compound; symmetry; method; isochoric heat capacity (50 K) [J/(mol K)]; isochoric heat capacity (100 K) [J/(mol K)]; isochoric heat capacity (200 K) [J/(mol K)]; isochoric heat capacity (298 K) [J/(mol K)]; isochoric heat capacity (600 K) [J/(mol K)]; isochoric heat capacity (1000 K) [J/(mol K)]
Ag2SO3; P21/c; r²SCAN; 45.0; 73.2; 100.2; 115.8; 136.8; 144.6